Simulation summary

- C14 Mg$_{2}$Y (P6$_{3}$/mmc): PBEsol with the coupling to phonons Sommerfeld constant γ 11.56 mJ/(mol K²)
- PtSSe$_{5}$Sn$_{2}$ (Cm), ultrathin sheet, 2 layers: r2SCAN+D3(BJ) cleavage energy 0.31 J m⁻²